| Crystal | Space group | Functional | Result |
|---|---|---|---|
| In1 Ni6 Sb1 | Pmm2, orthorhombic | r2SCAN meta-GGA | ρλ figure of merit along the worst transport axis 15.4 ×10⁻¹⁶ Ω m² |
| Mg5Au2Sn2 | Cmce | r2SCAN meta-GGA | ρλ figure of merit along the worst transport axis 23.9 ×10⁻¹⁶ Ω m² |
| Nb1 P1 Zr1 | Pnma, orthorhombic | r2SCAN meta-GGA | ρλ figure of merit along the worst transport axis 23.3 ×10⁻¹⁶ Ω m² |
| Ni8 P2 Si1 | Immm, orthorhombic | r2SCAN meta-GGA | ρλ figure of merit along the worst transport axis 20.9 ×10⁻¹⁶ Ω m² |
| Fe1 Ta1 Y1 | P4/nmm, tetragonal | r2SCAN meta-GGA | ρλ figure of merit along the worst transport axis 41.0 ×10⁻¹⁶ Ω m² |
| Ba2Au4In2Al | I4/mmm | r2SCAN meta-GGA | ρλ figure of merit along the worst transport axis 16.7 ×10⁻¹⁶ Ω m² |
| TiAgAu | P4/nmm | r2SCAN meta-GGA | ρλ figure of merit along the worst transport axis 28.2 ×10⁻¹⁶ Ω m² |
| Al9 Co2 Y1 | P6/mmm, hexagonal | r2SCAN meta-GGA | ρλ figure of merit along the worst transport axis 29.0 ×10⁻¹⁶ Ω m² |
| Ni5 Pt2 | C2/c, monoclinic | r2SCAN meta-GGA | ρλ figure of merit along the worst transport axis 11.5 ×10⁻¹⁶ Ω m²; transport spin polarization 46 % |
| Ni9 Sc1 Y2 | R$\bar{3}$m, rhombohedral | r2SCAN meta-GGA | ρλ figure of merit along the worst transport axis 20.0 ×10⁻¹⁶ Ω m²; transport spin polarization 4 % |
| In3 Sc4 Si1 | Pmm2, orthorhombic | r2SCAN meta-GGA | ρλ figure of merit along the worst transport axis 26.6 ×10⁻¹⁶ Ω m² |
| Au3 Cu8 Hf1 | R3m, rhombohedral | r2SCAN meta-GGA | ρλ figure of merit along the worst transport axis 25.5 ×10⁻¹⁶ Ω m² |
| La8RhAg2 | C2/m | r2SCAN meta-GGA | ρλ figure of merit along the worst transport axis 29.8 ×10⁻¹⁶ Ω m² |
| Ce4 O10 U1 | I4/m, tetragonal | r2SCAN+U | ρλ figure of merit along the worst transport axis 126 ×10⁻¹⁶ Ω m²; transport spin polarization 100 % |
| Au2 Hf1 In3 Ir1 Zr2 | Amm2, orthorhombic | r2SCAN meta-GGA | ρλ figure of merit along the worst transport axis 79.0 ×10⁻¹⁶ Ω m² |
| Sc2Si | P-62m | r2SCAN meta-GGA | ρλ figure of merit along the worst transport axis 71.4 ×10⁻¹⁶ Ω m²; transport spin polarization 56 % |